r2SCAN predicts that Ba₂SbO₂Se₂ (I4/mmm, tetragonal) has a reflectivity (450 nm) of 25 %, a reflectivity (550 nm) of 21 %, a reflectivity (633 nm) of 21 % and a reflectivity (650 nm) of 21 %.
r2SCAN gives AuPd₄Ca₂As₃ (P-4m2, tetragonal) a reflectivity (450 nm) of 41 %, a reflectivity (550 nm) of 49 %, a reflectivity (633 nm) of 57 % and a reflectivity (650 nm) of 58 %.
r2SCAN predicts that In4Sn5Bi (P4/mmm) has a reflectivity (450 nm) of 85 %, a reflectivity (550 nm) of 85 %, a reflectivity (633 nm) of 83 % and a reflectivity (650 nm) of 83 %.
r2SCAN predicts that PtTi₂N (Cmcm, orthorhombic) has a reflectivity (450 nm) of 53 %, a reflectivity (550 nm) of 56 %, a reflectivity (633 nm) of 54 % and a reflectivity (650 nm) of 55 %.
r2SCAN predicts that PtZrSc₂O (P4/mmm, tetragonal) has a reflectivity (450 nm) of 47 %, a reflectivity (550 nm) of 55 %, a reflectivity (633 nm) of 48 % and a reflectivity (650 nm) of 49 %.
r2SCAN predicts that Ti6Ir2N (C2/m) has a reflectivity (450 nm) of 43 %, a reflectivity (550 nm) of 48 %, a reflectivity (633 nm) of 51 % and a reflectivity (650 nm) of 51 %.
r2SCAN gives In₅RuZr (P4/mmm, tetragonal) a reflectivity (450 nm) of 50 %, a reflectivity (550 nm) of 48 %, a reflectivity (633 nm) of 46 % and a reflectivity (650 nm) of 46 %.
r2SCAN predicts that Fe₂NbB₄ (Immm, orthorhombic) has a reflectivity (450 nm) of 48 %, a reflectivity (550 nm) of 52 %, a reflectivity (633 nm) of 53 % and a reflectivity (650 nm) of 53 %.
r2SCAN gives Al₃Pt₂Mg₂ (C2/m, monoclinic) a reflectivity (450 nm) of 53 %, a reflectivity (550 nm) of 56 %, a reflectivity (633 nm) of 59 % and a reflectivity (650 nm) of 59 %.
r2SCAN predicts that Mg2Ag7ZnSb2 (Cmmm) has a reflectivity (450 nm) of 52 %, a reflectivity (550 nm) of 57 %, a reflectivity (633 nm) of 62 % and a reflectivity (650 nm) of 63 %.
r2SCAN predicts that Al₆Ca (P4/nbm, tetragonal) has a reflectivity (450 nm) of 75 %, a reflectivity (550 nm) of 68 %, a reflectivity (633 nm) of 64 % and a reflectivity (650 nm) of 64 %.
r2SCAN gives PtIrNi₆ (P4/mmm, tetragonal) a reflectivity (450 nm) of 69 %, a reflectivity (550 nm) of 69 %, a reflectivity (633 nm) of 69 % and a reflectivity (650 nm) of 69 %.